Simulation summary

half-Heusler RhSbZr, N atom occupying a Sb lattice site / r²SCAN with HSE06 band edges / N_unpaired (q = 0): 0.00 / N_unpaired (q = -1): 1 / N_unpaired (q = -2): 0.00 / N_unpaired (q = -3): 1
BaZn (R-3m, No. 166) / MS2 / E_f: -0.14 eV atom⁻¹
BaYLiS3 (P21/m) / HSE / theoretical electronic band gap: 2.70 eV
N4SrTa2 (Cmcm, No. 63) / HSE06 + spin-orbit coupling / Seebeck coefficient S of the undoped material at 600 K: -462 μV/K / Seebeck coefficient S of the undoped material at 900 K: -357 μV/K
Cu3InPd12 (P4/mmm, No. 123) / r²SCAN / mean Bader basin volume V_Bader of Pd: 15.5 Å3 / mean Bader basin volume V_Bader of Cu: 11.2 Å3 / mean Bader basin volume V_Bader of In: 14.2 Å3
BiCs3Pm2S6 (C2/m, No. 12) / r²SCAN+rVV10 / electric field gradient (EFG) Vzz at bismuth nuclei: -4.83 ×10²¹ V/m² / Bi-site field-gradient asymmetry parameter: 0.01 / Bi quadrupolar coupling magnitude: 49.3 MHz / highest-frequency Bi NQR line: 8.21 MHz
CV2(01-12) slab (P-3m1, No. 164) / r²SCAN+rVV10 / surface energy per unit area: 3.22 J/m²
Sc3Hf/amorphous HfSiO4 gate stack / r²SCAN with HSE06 band edges (remark: a learned potential made the glass; doubtful) / Schottky barrier height for holes: 5.073 eV
MgNi4O8(0001) slab (R-3m, No. 166), slab: large / the study of adsorption in HSE06 (starting from r²SCAN's structures) / adsorption energy E_ads of H2O calculated with the HSE06 hybrid functional: -1.56 eV
Ag2B2S2TeSe (C2) / r²SCAN+SOC / theoretical min. direct gap: 1.788 eV
In4LaPt4 (P63/mmc, No. 194) / r²SCAN / Drude plasma energy ħΩ_p: 4.88 eV / Fermi-surface rms average of vF: 7.49 ×10⁵ m/s / figure of merit ρ0λ: 16.0 ×10⁻¹⁶ Ω m² / ωp,min: 3.14 eV / maximum plasma energy ħω_p: 5.55 eV / product of bulk resistivity and mean free path (ρ0λ) along the optimal axis: 12.5 ×10⁻¹⁶ Ω m²
In2Si (Fm-3m, No. 225) / WC / lowest optical phonon frequency at Γ (imaginary shown as negative): 106.9 cm^-1
K2NaYF6 (Fm-3m) / r²SCAN + spin-orbit coupling / r²SCAN energy gap with spin-orbit interaction: 7.33 eV
Ir2NiSc4Zn (R-3m, No. 166) / r²SCAN / reflectance at a wavelength of 450 nm: 32 % / reflectance at a wavelength of 550 nm: 37 % / reflectance at a wavelength of 633 nm: 45 % / reflectance at a wavelength of 650 nm: 47 %
AuF10Nb (P-1, No. 2) / r²SCAN+rVV10 / electron effective mass mn* (density of states): 10 m_e / effective conduction band density of states (300 K): 8.5e+20 cm^-3 / energy separation to the next conduction band: 0.00 eV / valence band DOS mass: 27 m_e / effective density of states in the valence band at 300 K: 3.6e+21 cm^-3 / valence-band separation Ev1 − Ev2: 0.10 eV
MnNa2Te6Zr2 (C2/m, No. 12) / r²SCAN+rVV10 / effective electron mass at 5° to the a* axis: 0.62 m_e / me* along b: 0.64 m_e / electron effective mass at 5° from the c axis: 2.4 m_e